| crystal | space group | theory | result |
|---|---|---|---|
| Al2SnS4 | Cccm | DFT (r2SCAN) | conduction-band density-of-states effective mass 1.2 m_0; NC (300 K) 3.3e+19 cm⁻³; energy of the next conduction band above the lowest one 0.19 eV; valence-band hole effective mass 0.52 m_0; density of states effective mass of holes 0.55 m_0; effective density of states in the valence band at 300 K 1e+19 cm⁻³ |
| trigonal La2Se3 | P-3m1 | r2SCAN+rVV10 | conduction-band density-of-states effective mass 2.4 m_0; NC (300 K) 9.1e+19 cm⁻³; energy of the next conduction band above the lowest one 0.00 eV; valence-band hole effective mass 0.49 m_0; density of states effective mass of holes 0.46 m_0; effective density of states in the valence band at 300 K 7.8e+18 cm⁻³ |
| triclinic MgNi2AsO6 | P1 | r2SCAN+U | conduction-band density-of-states effective mass 12 m_0; NC (300 K) 1.1e+21 cm⁻³; ΔE to next CB (same spin) 1.75 eV; valence-band hole effective mass 8.2 m_0; density of states effective mass of holes 8.5 m_0; effective density of states in the valence band at 300 K 6.3e+20 cm⁻³ |
| orthorhombic Ra3SrSe4 | Cmmm | r2SCAN+rVV10 | conduction-band density-of-states effective mass 0.66 m_0; NC (300 K) 1.3e+19 cm⁻³; energy of the next conduction band above the lowest one 0.05 eV; valence-band hole effective mass 0.89 m_0; density of states effective mass of holes 3.1 m_0; effective density of states in the valence band at 300 K 1.3e+20 cm⁻³ |
| orthorhombic CaGdCuS3 | Cmcm | DFT (r2SCAN) | conduction-band density-of-states effective mass 1.2 m_0; NC (300 K) 3.3e+19 cm⁻³; ΔE to next CB (same spin) 0.44 eV; valence-band hole effective mass 1.4 m_0; density of states effective mass of holes 1.8 m_0; effective density of states in the valence band at 300 K 6.2e+19 cm⁻³ |
| monoclinic Pr2NiZrO6 | P2_1/c | r2SCAN+U | conduction-band density-of-states effective mass 5.0 m_0; NC (300 K) 2.8e+20 cm⁻³; ΔE to next CB (same spin) 0.00 eV; valence-band hole effective mass 11 m_0; density of states effective mass of holes 16 m_0; effective density of states in the valence band at 300 K 1.6e+21 cm⁻³ |
| orthorhombic RbKBeH4 | Cmcm | DFT (r2SCAN) | conduction-band density-of-states effective mass 0.76 m_0; NC (300 K) 1.7e+19 cm⁻³; energy of the next conduction band above the lowest one 0.12 eV; valence-band hole effective mass 1.7 m_0; density of states effective mass of holes 1.7 m_0; effective density of states in the valence band at 300 K 5.6e+19 cm⁻³ |
| triclinic C14H16N4S2Si | P-1 | r2SCAN+rVV10 | conduction-band density-of-states effective mass 4.0 m_0; NC (300 K) 2e+20 cm⁻³; energy of the next conduction band above the lowest one 0.26 eV; valence-band hole effective mass 16 m_0; density of states effective mass of holes 8.7 m_0; effective density of states in the valence band at 300 K 6.4e+20 cm⁻³ |
| tetragonal K2NaZnH5 | I4/mcm | DFT (r2SCAN) | conduction-band density-of-states effective mass 0.53 m_0; NC (300 K) 9.8e+18 cm⁻³; energy of the next conduction band above the lowest one 1.08 eV; valence-band hole effective mass 8.0 m_0; density of states effective mass of holes 6.4 m_0; effective density of states in the valence band at 300 K 4.1e+20 cm⁻³ |
| Ba3GaAs3 | Cmce | r2SCAN+rVV10 | conduction-band density-of-states effective mass 0.65 m_0; NC (300 K) 1.3e+19 cm⁻³; energy of the next conduction band above the lowest one 0.39 eV; valence-band hole effective mass 1.0 m_0; density of states effective mass of holes 2.2 m_0; effective density of states in the valence band at 300 K 7.9e+19 cm⁻³ |
| orthorhombic Sr2CoO4 | Cmce | r2SCAN+U | conduction-band density-of-states effective mass 6.1 m_0; NC (300 K) 3.8e+20 cm⁻³; ΔE to next CB (same spin) 0.16 eV; ΔE from CBM to opposite-spin CBM 0.22 eV; valence-band hole effective mass 1.2 m_0; density of states effective mass of holes 2.5 m_0 |
| triclinic Y4Cu7O16 | P-1 | DFT (r2SCAN) | conduction-band density-of-states effective mass 9.3 m_0; NC (300 K) 7.1e+20 cm⁻³; ΔE to next CB (same spin) 0.00 eV; ΔE from CBM to opposite-spin CBM 0.00 eV; valence-band hole effective mass 9.4 m_0; density of states effective mass of holes 4.2 m_0 |
| MgMn5Ti(PO4)6 | P1 | r2SCAN+U | conduction-band density-of-states effective mass 3.1 m_0; NC (300 K) 1.4e+20 cm⁻³; ΔE to next CB (same spin) 0.64 eV; ΔE from CBM to opposite-spin CBM 1.72 eV; valence-band hole effective mass 30 m_0; density of states effective mass of holes 12 m_0 |
| β-Tl2UO2(TeO3)2 | - | r2SCAN+rVV10 | conduction-band density-of-states effective mass 30 m_0; NC (300 K) 4.1e+21 cm⁻³; energy of the next conduction band above the lowest one 0.00 eV; valence-band hole effective mass 3.4 m_0; density of states effective mass of holes 2.7 m_0; effective density of states in the valence band at 300 K 1.1e+20 cm⁻³ |
| monoclinic Ag2S2O7 | C2/m | DFT (r2SCAN) | conduction-band density-of-states effective mass 0.47 m_0; NC (300 K) 8e+18 cm⁻³; energy of the next conduction band above the lowest one 2.43 eV; valence-band hole effective mass 1.8 m_0; density of states effective mass of holes 4.4 m_0; effective density of states in the valence band at 300 K 2.3e+20 cm⁻³ |
| rhombohedral Sr3IrO6 | R-3 | DFT (r2SCAN) | conduction-band density-of-states effective mass 5.3 m_0; NC (300 K) 3.1e+20 cm⁻³; ΔE to next CB (same spin) 0.04 eV; ΔE from CBM to opposite-spin CBM 0.08 eV; valence-band hole effective mass 5.4 m_0; density of states effective mass of holes 2.9 m_0 |